{"formula": "Ni3Sn4(001) on an In6WO12(11-20) substrate", "xc": "r2SCAN+rVV10", "remark": "this method failed a lab check: work of separation", "work of interfacial separation [J m-2]": 1.25}
{"formula": "SnS2(0001) on a Rb2O(111) substrate", "xc": "r2SCAN+rVV10", "work of interfacial separation [J m-2]": 0.508, "shortest interatomic distance across the interface [angstrom]": 3.29, "interfacial dipole [eV]": 3.53}
{"formula": "AgCd2GaS4(010) on a CaMg2As2(10-11) substrate", "xc": "r2SCAN+rVV10", "work of interfacial separation [J m-2]": 0.70, "shortest interatomic distance across the interface [angstrom]": 2.47, "interfacial dipole [eV]": 1.66}
{"formula": "Zr(0001) in contact with ZrO2-terminated BaZrO3(001)", "xc": "r2SCAN+rVV10", "remark": "this method failed a lab check: a work of adhesion's change between two substrates", "work of separation (WoS) [J m-2]": 1.94, "effective work of adhesion min(W_sep, 2γ_metal) [J m-2]": 1.94, "angle of contact [degrees]": 90}
{"formula": "Co2Al9(001) on a Ba3P4(110) substrate", "xc": "r2SCAN+rVV10", "remark": "this method failed a lab check: work of separation", "work of interfacial separation [J m-2]": 1.42}
{"formula": "WS2(0001) on an InP(110) substrate, lattice match 3", "xc": "r2SCAN+rVV10", "work of interfacial separation [J m-2]": 0.244, "shortest interatomic distance across the interface [angstrom]": 3.18, "interfacial dipole [eV]": -0.0107}
{"formula": "Ag(111) on a tetragonal HfO2(001) substrate", "xc": "r2SCAN+rVV10", "remark": "this method failed a lab check: work of separation", "work of interfacial separation [J m-2]": 0.680}
{"formula": "P-6m2 WC(10-10) on P63/mmc PtSn(10-10), fit 2", "xc": "r2SCAN+rVV10", "work of interfacial separation [J m-2]": 1.94, "shortest interatomic distance across the interface [angstrom]": 2.13, "interfacial contact potential [eV]": 0.870}
{"formula": "Yb(110) on a Sr3BiN(110) substrate", "xc": "r2SCAN+rVV10", "remark": "this method failed a lab check: work of separation", "work of interfacial separation [J m-2]": 0.74}
{"formula": "NdHg(110) on an AuZn(110) substrate", "xc": "r2SCAN+rVV10", "work of interfacial separation [J m-2]": 2.30, "shortest interatomic distance across the interface [angstrom]": 2.81, "interfacial contact potential [eV]": -1.55}
{"formula": "Y2SiO5(11-1) on a rhombohedral Al2O3(0001) substrate", "xc": "r2SCAN+rVV10", "work of interfacial separation [J m-2]": 1.94, "shortest interatomic distance across the interface [angstrom]": 1.72, "interfacial dipole [eV]": -0.634}
{"formula": "CeO2(111) on a Cu2MgSiSe4(010) substrate", "xc": "r2SCAN+rVV10", "work of interfacial separation [J m-2]": 0.73, "shortest interatomic distance across the interface [angstrom]": 1.94, "interfacial dipole [eV]": -0.36}
{"formula": "SiSe2(010) on a Ge(110) substrate, lattice match 2", "xc": "r2SCAN+rVV10", "work of interfacial separation [J m-2]": 0.143, "shortest interatomic distance across the interface [angstrom]": 3.23, "interfacial dipole [eV]": -0.466}
{"formula": "Ta2O5(110) on a LiBr(100) substrate", "xc": "r2SCAN+rVV10", "work of interfacial separation [J m-2]": 0.70, "shortest interatomic distance across the interface [angstrom]": 1.96, "interfacial dipole [eV]": -0.52}
{"formula": "Pt(111) on a FeP2(010) substrate, lattice match 3", "xc": "r2SCAN+rVV10", "remark": "this method failed a lab check: work of separation", "work of interfacial separation [J m-2]": 3.72}
{"formula": "Ti5Si3(10-10) on a SrSn(010) substrate", "xc": "r2SCAN+rVV10", "work of interfacial separation [J m-2]": 1.53, "shortest interatomic distance across the interface [angstrom]": 2.65, "interfacial contact potential [eV]": 1.53}